r2SCAN gives intermetallic HfCu₄Al₈ (space group I4/mmm) a bulk modulus B0 of 126 GPa.